DFT results

## BiCd<sub>2</sub>Rb<sub>2</sub>As [P4mm]
r²SCAN+rVV10 results
density of states effective mass for electrons: 0.37 m₀
effective density of states for electrons at T = 300 K: 5.5e+18 cm⁻³
energy difference between the first and second conduction bands: 0.06 eV
effective mass of holes: 0.34 m₀
density-of-states mass m<sub>d</sub>* for holes: 1.6 m₀
valence band effective density of states N<sub>v</sub> at 300 K: 5.1e+19 cm⁻³

## AuMnCs<sub>2</sub>Br<sub>6</sub> [I4/mmm]
r²SCAN+U+rVV10 results
density of states effective mass for electrons: 1.8 m₀
effective density of states for electrons at T = 300 K: 5.9e+19 cm⁻³
CB1–CB2 separation within the CBM spin channel: 2.35 eV
ΔE from CBM to opposite-spin CBM: 1.49 eV
effective mass of holes: 0.71 m₀
density-of-states mass m<sub>d</sub>* for holes: 1.8 m₀

## VThO<sub>4</sub>Br [C2/m]
r²SCAN results
density of states effective mass for electrons: 7.2 m₀
effective density of states for electrons at T = 300 K: 4.9e+20 cm⁻³
energy difference between the first and second conduction bands: 0.01 eV
effective mass of holes: 1.1 m₀
density-of-states mass m<sub>d</sub>* for holes: 8.7 m₀
valence band effective density of states N<sub>v</sub> at 300 K: 6.4e+20 cm⁻³

## Cs2Mn(SO4)2·6H2O [P21/c]
r²SCAN+U results
density of states effective mass for electrons: 0.32 m₀
effective density of states for electrons at T = 300 K: 4.5e+18 cm⁻³
CB1–CB2 separation within the CBM spin channel: 0.78 eV
ΔE from CBM to opposite-spin CBM: 0.14 eV
density-of-states mass m<sub>d</sub>* for holes: 12 m₀
valence band effective density of states N<sub>v</sub> at 300 K: 1e+21 cm⁻³

## ReCdO<sub>4</sub>Cl [C2/m]
r²SCAN results
density of states effective mass for electrons: 6.7 m₀
effective density of states for electrons at T = 300 K: 4.3e+20 cm⁻³
energy difference between the first and second conduction bands: 0.14 eV
effective mass of holes: 6.9 m₀
density-of-states mass m<sub>d</sub>* for holes: 7.6 m₀
valence band effective density of states N<sub>v</sub> at 300 K: 5.2e+20 cm⁻³

## Pd<sub>3</sub>CaF<sub>9</sub> [Cc]
r²SCAN results
density of states effective mass for electrons: 7.1 m₀
effective density of states for electrons at T = 300 K: 4.7e+20 cm⁻³
CB1–CB2 separation within the CBM spin channel: 0.17 eV
effective mass of holes: 17 m₀
density-of-states mass m<sub>d</sub>* for holes: 12 m₀
valence band effective density of states N<sub>v</sub> at 300 K: 9.9e+20 cm⁻³

## PbMgMnBr6 [P-31c]
r²SCAN+U+rVV10 results
density of states effective mass for electrons: 1.5 m₀
effective density of states for electrons at T = 300 K: 4.6e+19 cm⁻³
CB1–CB2 separation within the CBM spin channel: 0.12 eV
effective mass of holes: 2.0 m₀
density-of-states mass m<sub>d</sub>* for holes: 2.7 m₀
valence band effective density of states N<sub>v</sub> at 300 K: 1.1e+20 cm⁻³

## LiCs<sub>2</sub>SbCl<sub>6</sub> [Fm-3m]
r²SCAN+rVV10 results
density of states effective mass for electrons: 2.3 m₀
effective density of states for electrons at T = 300 K: 8.7e+19 cm⁻³
energy difference between the first and second conduction bands: 0.38 eV
effective mass of holes: 1.4 m₀
density-of-states mass m<sub>d</sub>* for holes: 5.2 m₀
valence band effective density of states N<sub>v</sub> at 300 K: 3e+20 cm⁻³

## monoclinic Tl3Ce2BiS6 [C2/m, no. 12]
r²SCAN+rVV10 results
density of states effective mass for electrons: 0.41 m₀
effective density of states for electrons at T = 300 K: 6.6e+18 cm⁻³
CB1–CB2 separation within the CBM spin channel: 0.49 eV
density-of-states mass m<sub>d</sub>* for holes: 35 m₀
valence band effective density of states N<sub>v</sub> at 300 K: 5.1e+21 cm⁻³
spacing between the uppermost valence band and the next one of like spin: 1.09 eV

## MgF2 [Pbcn]
r²SCAN results
density of states effective mass for electrons: 0.53 m₀
effective density of states for electrons at T = 300 K: 9.8e+18 cm⁻³
energy difference between the first and second conduction bands: 4.64 eV
effective mass of holes: 7.4 m₀
density-of-states mass m<sub>d</sub>* for holes: 12 m₀
valence band effective density of states N<sub>v</sub> at 300 K: 1e+21 cm⁻³

## CCl<sub>2</sub>F<sub>2</sub> [Fdd2]
r²SCAN+rVV10 results
density of states effective mass for electrons: 4.8 m₀
effective density of states for electrons at T = 300 K: 2.6e+20 cm⁻³
energy difference between the first and second conduction bands: 0.03 eV
effective mass of holes: 11 m₀
density-of-states mass m<sub>d</sub>* for holes: 21 m₀
valence band effective density of states N<sub>v</sub> at 300 K: 2.4e+21 cm⁻³

## IrSrSbO<sub>6</sub> [P-31c]
r²SCAN results
density of states effective mass for electrons: 26 m₀
effective density of states for electrons at T = 300 K: 3.4e+21 cm⁻³
CB1–CB2 separation within the CBM spin channel: 0.00 eV
effective mass of holes: 2.0 m₀
density-of-states mass m<sub>d</sub>* for holes: 4.3 m₀
valence band effective density of states N<sub>v</sub> at 300 K: 2.3e+20 cm⁻³

## CaTlO<sub>2</sub>Br [P2<sub>1</sub>/m]
r²SCAN results
density of states effective mass for electrons: 0.55 m₀
effective density of states for electrons at T = 300 K: 1e+19 cm⁻³
energy difference between the first and second conduction bands: 1.40 eV
effective mass of holes: 2.7 m₀
density-of-states mass m<sub>d</sub>* for holes: 4.0 m₀
valence band effective density of states N<sub>v</sub> at 300 K: 2e+20 cm⁻³

## La3Ge6N11 [P4bm]
r²SCAN results
density of states effective mass for electrons: 1.9 m₀
effective density of states for electrons at T = 300 K: 6.4e+19 cm⁻³
energy difference between the first and second conduction bands: 0.01 eV
effective mass of holes: 2.5 m₀
density-of-states mass m<sub>d</sub>* for holes: 2.3 m₀
valence band effective density of states N<sub>v</sub> at 300 K: 8.8e+19 cm⁻³

## RbGeIBr<sub>2</sub> [P2<sub>1</sub>/m]
r²SCAN+rVV10 results
density of states effective mass for electrons: 0.93 m₀
effective density of states for electrons at T = 300 K: 2.2e+19 cm⁻³
energy difference between the first and second conduction bands: 0.19 eV
effective mass of holes: 4.4 m₀
density-of-states mass m<sub>d</sub>* for holes: 7.0 m₀
valence band effective density of states N<sub>v</sub> at 300 K: 4.7e+20 cm⁻³

## SmOF [Pnma]
r²SCAN results
density of states effective mass for electrons: 2.1 m₀
effective density of states for electrons at T = 300 K: 7.8e+19 cm⁻³
energy difference between the first and second conduction bands: 0.10 eV
effective mass of holes: 1.7 m₀
density-of-states mass m<sub>d</sub>* for holes: 2.7 m₀
valence band effective density of states N<sub>v</sub> at 300 K: 1.1e+20 cm⁻³

## AuRbBr<sub>2</sub>Cl<sub>2</sub> [C2/c]
r²SCAN+rVV10 results
density of states effective mass for electrons: 9.0 m₀
effective density of states for electrons at T = 300 K: 6.7e+20 cm⁻³
energy difference between the first and second conduction bands: 0.00 eV
effective mass of holes: 2.0 m₀
density-of-states mass m<sub>d</sub>* for holes: 7.1 m₀
valence band effective density of states N<sub>v</sub> at 300 K: 4.8e+20 cm⁻³

## Sn<sub>3</sub>Sr<sub>2</sub>O<sub>8</sub> [C2/m]
r²SCAN results
density of states effective mass for electrons: 0.37 m₀
effective density of states for electrons at T = 300 K: 5.7e+18 cm⁻³
energy difference between the first and second conduction bands: 3.47 eV
effective mass of holes: 5.1 m₀
density-of-states mass m<sub>d</sub>* for holes: 9.9 m₀
valence band effective density of states N<sub>v</sub> at 300 K: 7.8e+20 cm⁻³

## RuVAs [F-43m]
r²SCAN results
density of states effective mass for electrons: 1.1 m₀
effective density of states for electrons at T = 300 K: 2.8e+19 cm⁻³
energy difference between the first and second conduction bands: 1.01 eV
effective mass of holes: 0.78 m₀
density-of-states mass m<sub>d</sub>* for holes: 3.1 m₀
valence band effective density of states N<sub>v</sub> at 300 K: 1.4e+20 cm⁻³

## SrIrF<sub>6</sub>·2H<sub>2</sub>O [P2<sub>1</sub>/c]
r²SCAN results
density of states effective mass for electrons: 19 m₀
effective density of states for electrons at T = 300 K: 2.1e+21 cm⁻³
CB1–CB2 separation within the CBM spin channel: 0.00 eV
ΔE from CBM to opposite-spin CBM: 2.54 eV
effective mass of holes: 13 m₀
density-of-states mass m<sub>d</sub>* for holes: 7.3 m₀

## C<sub>13</sub>H<sub>14</sub>N<sub>2</sub>O<sub>5</sub>S [P-1]
r²SCAN+rVV10 results
density of states effective mass for electrons: 12 m₀
effective density of states for electrons at T = 300 K: 9.8e+20 cm⁻³
energy difference between the first and second conduction bands: 0.01 eV
effective mass of holes: 8.6 m₀
density-of-states mass m<sub>d</sub>* for holes: 7.6 m₀
valence band effective density of states N<sub>v</sub> at 300 K: 5.2e+20 cm⁻³

## RuNbAs [F-43m]
r²SCAN results
density of states effective mass for electrons: 0.65 m₀
effective density of states for electrons at T = 300 K: 1.3e+19 cm⁻³
energy difference between the first and second conduction bands: 1.35 eV
effective mass of holes: 0.64 m₀
density-of-states mass m<sub>d</sub>* for holes: 2.6 m₀
valence band effective density of states N<sub>v</sub> at 300 K: 1e+20 cm⁻³

## PtCa<sub>2</sub>H<sub>4</sub> [Pmmn]
r²SCAN results
density of states effective mass for electrons: 1.2 m₀
effective density of states for electrons at T = 300 K: 3.3e+19 cm⁻³
energy difference between the first and second conduction bands: 0.22 eV
effective mass of holes: 1.4 m₀
density-of-states mass m<sub>d</sub>* for holes: 3.7 m₀
valence band effective density of states N<sub>v</sub> at 300 K: 1.8e+20 cm⁻³

## Tc<sub>2</sub>PdCsO<sub>8</sub> [C2/m]
r²SCAN results
density of states effective mass for electrons: 2.6 m₀
effective density of states for electrons at T = 300 K: 1e+20 cm⁻³
CB1–CB2 separation within the CBM spin channel: 0.69 eV
ΔE from CBM to opposite-spin CBM: 0.59 eV
effective mass of holes: 3.0 m₀
density-of-states mass m<sub>d</sub>* for holes: 5.3 m₀